Simulation summary

BiSb3Te6 (space group Pm), sheet, 1 layer by PET-MAD-S 1.6+D3(BJ) (machine-learned potential) → cleavage energy 0.4 J/m2
tetragonal Ge2SiO6 (space group P4_2/mnm) by HSE → calculated band gap 4.7 eV
3C-SiC voltage-blocking layer 10 µm thick with a dopant concentration of 7·10¹⁵ cm⁻³ by PBE bands corrected to HSE06 with PBE electron-phonon scattering, in energy-diffusion and device equations → breakdown voltage 622 V
orthorhombic TiMo (space group Cmme) by r²SCAN+rVV10 → density 7.42 g/cm³, cohesive energy 5.46 eV/atom, states at Fermi level 1.26 per eV per atom